Simulation summary

Q: What does PBEsol give for RbNa2Bi (space group Fm-3m) (remark: doubtful: two programs disagree under PBEsol)?
A: The unit cell volume (16 atoms) is 505.4 Å³ and the volume per atom is 31.59 Å³.

Task: estimate the r2SCAN+U+rVV10 result for Ca2CoRuO6 (space group C2/m).
Answer: unit cell volume 214.6 Å³, number of atoms in the cell 20 and volume per atom 10.73 Å³

Task: estimate the PBE result for Pb2HfTiO6 (space group Pmm2).
Answer: unit cell volume 139.2 Å³, number of formula units Z 1 and volume per atom 13.92 Å³

Task: estimate the r2SCAN result for BaPtI4 (space group I4/mcm).
Answer: unit cell volume 977.8 Å³ and number of formula units Z 4

Task: estimate the r2SCAN+rVV10 result for GaP6N11 (space group Cm).
Answer: unit cell volume 358.2 Å³ and number of formula units Z 2

Task: estimate the r2SCAN+rVV10 result for silicon ditelluride (space group Fdd2).
Answer: unit cell volume 2547 Å³ and number of atoms in the cell 72

Task: estimate the HSE06 result for Mg2Pb2SSe3 (space group P3m1).
Answer: unit cell volume 249.6 Å³ and number of formula units Z 1

Q: What does PBE give for BaZrTe3 (space group P63/mmc)?
A: The unit cell volume (10 atoms) is 351.0 Å³.